First-principles data

Compound, Space group, Method, Cell volume V [Å³], Number of atoms in the cell, Volume per atom [Å³]
Al3Cu2RhZr3, "P-62m, No. 189", MACE-MPA-0 (machine-learned potential), 154.6, 9, 17.17